| Crystal | Symmetry | Functional | Remark | Result |
|---|---|---|---|---|
| BiPdCs2As | No. 38 | DFT-PBE | - | volume of the conventional unit cell 794.1 Å³; number of atoms in the cell 20; volume per atom 39.71 Å³ |
| Cu2BaO2 | No. 141 | DFT-PBEsol | - | volume of the conventional unit cell 320.7 Å³; number of formula units Z 4 |
| CoLa4LiO8 | No. 12 | DFT-HSE06 | - | volume of the conventional unit cell 358.4 Å³; number of formula units Z 2 |
| Y4CoNi3Sn2 | Cm | PET-OMat-S (machine-learned potential) | doubtful: it relaxed to a cell whose proportions differ from the given one's by over 8% | volume of the conventional unit cell 404.6 Å³; number of formula units Z 2 |
| ordered Zn0.75Cd0.25O | No. 221 | optB88-vdW | - | volume of the conventional unit cell (8 atoms) 87.83 Å³ |
| cementite-type tricobalt carbide | - | DFT-r2SCAN | - | volume of the conventional unit cell (16 atoms) 144.3 Å³ |
| Ca4Sb2Te | No. 227 | r2SCAN+rVV10 | - | volume of the conventional unit cell (56 atoms) 2224 Å³ |
| AlGa5Sb5As | No. 156 | r2SCAN+rVV10 | - | volume of the conventional unit cell 330.0 Å³; number of formula units Z 1; volume per atom 27.50 Å³ |
| Cs2TaBiS6 | Fm-3m | DFT-PBE | - | volume of the conventional unit cell (40 atoms) 1149 Å³ |
| Sr2ScAgO6 | Fm-3m | MACE-MPA-0 (machine-learned potential) | - | volume of the conventional unit cell 539.2 Å³; number of formula units Z 4 |
| MoTa3Ge2C2 | No. 156 | DFT-HSE06 | - | volume of the conventional unit cell 110.3 Å³; number of atoms in the cell 8 |
| LaAsS | Pnma | r2SCAN+rVV10 | - | volume of the conventional unit cell (12 atoms) 284.5 Å³ |